Fr2MnI5Cl [I4mm] by DFT (r2SCAN) => unit cell volume (Z = 2) 761.9 Å³
Hf3Te2 [I4/mmm, tetragonal] by r²SCAN+D4 => volume of the unit cell 251.8 Å³, number of formula units Z 2, volume per atom 25.18 Å³
NiSe [P-3m1, trigonal] by BEEF-vdW => unit cell volume (4 atoms) 80.64 Å³
NiCo2MnB2 [Cm, monoclinic] by DFT (PBEsol) => cell volume (12 atoms) 102.3 Å³
K6ZnS4 [P63mc] by r²SCAN+rVV10 => unit-cell volume (22 atoms) 620.2 Å³
LiSi [Fd-3m, cubic] by RPBE => unit cell volume (16 atoms) 250.6 Å³
ScY2GaN4 [R-3m] by PET-OMAD-S+D3(BJ) (machine-learned potential) => volume of the conventional unit cell (hexagonal axes) 286.8 Å³, number of atoms in the cell 24
ZrSrO3 [Imma, orthorhombic] by DFT (PBE) => unit-cell volume 283.4 Å³, number of atoms in the cell 20
Cu2I4BrCl [Pm] by hybrid DFT (HSE06) => conventional cell volume 262.5 Å³, number of formula units Z 1
InAg4La [Cmmm, orthorhombic] by DFT (PBEsol) => volume of the unit cell 253.8 Å³, number of formula units Z 2, volume per atom 21.15 Å³
EuGa2O7B2 [C2, monoclinic] by DFT (r2SCAN) => unit cell volume 340.3 Å³, number of atoms in the cell 24
SbTe [Fm-3m, cubic] by DFT (PBEsol) => unit-cell volume 242.6 Å³, number of atoms in the cell 8, volume per atom 30.33 Å³